Simulation summary

[PBEsol+SOC] In2GaAl3P6 (P3m1), neutral In vacancy (site 2 of 2), 36-atom cell: largest local magnetic moment (spin contribution) = 0.298 Bohr magnetons, magnitude of the largest atomic orbital magnetic moment = 0.001 Bohr magnetons
[PBEsol+DMFT] tetragonal Cs2NbSBr5 (I4mm), neutral bromine vacancy defect (site 1 of 2), supercell of 36 atoms: largest screened d-shell local moment in the paramagnetic phase = 0.979 Bohr magnetons, maximum equal-time d-shell moment = 1.775 Bohr magnetons
[DFT (PBEsol)] Ga4AlSb3As2 (Imm2) (remark: doubtful: the gap is so narrow that the bands may be crossed or inverted): theoretical minimum direct band gap = 0.063 eV
[DFT (r2SCAN)] hexagonal Zr4AsN3 (P6_3/mmc): interband imaginary permittivity ε″ at 0.5 eV = 80, interband imaginary permittivity ε″ at 0.75 eV = 73, interband imaginary permittivity ε″ at 1 eV = 59, interband imaginary permittivity ε″ at 1.25 eV = 48, interband imaginary permittivity ε″ at 1.5 eV = 32, interband imaginary permittivity ε″ at 2 eV = 19